formula & symmetry & theory & remark & result \\
\hline
NTe3Y3 & P21/c, #14 & r2SCAN+rVV10 & - & cell volume 786.8 Å³; number of formula units Z 4 \\
AsCaHZn & Cmc21, #36 & r2SCAN meta-GGA & - & volume of the conventional unit cell 286.1 Å³; number of formula units Z 4 \\
stillwellite-type BGeO5Pr & P31, #144 & HSE06 hybrid DFT & - & volume of the conventional unit cell (Z = 3) 286.6 Å³; volume per atom 11.94 Å³ \\
GePtZr & Pnma, #62 & r2SCAN meta-GGA & - & unit cell volume (Z = 4) 205.6 Å³ \\
InPd4SbSn2 & I4/mmm, #139 & PET-OMat-S (machine-learned potential) & - & cell volume V 337.3 Å³; number of atoms in the cell 16; volume per atom 21.08 Å³ \\
MnPd & Pm-3m & DFT-LDA & not the ground state & conventional cell volume (2 atoms) 27.77 Å³ \\
cobalt monogermanide & P6/mmm, #191 & HISS & - & unit-cell volume 78.05 Å³; number of atoms in the cell 6 \\
Cd2InO6Sb & R3, #146 & PBEsol+D3(BJ) & - & volume of the unit cell (hexagonal axes, 30 atoms) 377.8 Å³; volume per atom 12.59 Å³ \\
B2 RuTi & Pm-3m, #221 & LAK & - & unit cell volume (Z = 1) 30.09 Å³ \\
K4ZnU3N8 & R-3m & r2SCAN meta-GGA & - & unit cell volume (hexagonal axes) 780.5 Å³; number of atoms in the cell 48 \\
CoO6Sr2Ta & Fm-3m, #225 & r2SCAN+U & - & volume of the unit cell 469.6 Å³; number of formula units Z 4 \\
Pd3Se4Th & Pm-3n, #223 & r2SCAN meta-GGA & - & unit cell volume 349.4 Å³; number of formula units Z 2 \\
ZrTiTa3Si4 & P21 & r2SCAN meta-GGA & - & cell volume V (Z = 2) 289.1 Å³ \\
La2LiMgRu2Si4 & C222, #21 & vdW-DF2 & - & cell volume (Z = 2) 395.3 Å³ \\
Ag3BaMg2 & Cmcm, #63 & r2SCAN meta-GGA & - & unit cell volume 601.7 Å³; number of formula units Z 4 \\
BrCa2F2 & P4/nmm, #129 & optB86b-vdW & - & volume of the conventional unit cell (Z = 2) 204.2 Å³ \\